{"formula": "Pb2CoRh4P", "sg": "Pbam", "xc": "DFT-PBE", "net moment per formula unit [μB]": 0.00}
{"formula": "zircon-type ScAsO4", "sg": "I4_1/amd", "xc": "DFT (r2SCAN)", "net moment [μB/formula unit]": 0.00}